First-principles data

| Crystal | Symmetry | Method | Result |
|---|---|---|---|
| Cs$_{3}$AlO$_{3}$ | No. 14 | PET-OMat-S (machine-learned potential) | unit-cell volume 709.5 Å³; number of atoms in the cell 28 |
| ScGaSnO$_{5}$ | No. 10 | PBE | unit cell volume (Z = 4) 414.4 Å³ |
| Ba$_{7}$Sr$_{8}$ | No. 136 | r2SCAN | conventional cell volume 1859 Å³; number of atoms in the cell 30; volume per atom 61.96 Å³ |
| YCuP$_{2}$ | No. 119 | TM | conventional cell volume (Z = 2) 137.2 Å³ |